First-principles data

With r2SCAN+rVV10, we obtain for La₃GdO (Pm3̄m, No. 221) an unscreened Drude plasma energy of 3.23 eV, a plasmonic figure of merit −ε′/ε″ at 633 nm of 0.66, a solar-weighted absorptance of an optically thick sample of 33 %, a luminous transmittance T_lum for a 10 nm thin film of 27 % and an average interband ε₂ between 800 and 2500 nm of 49.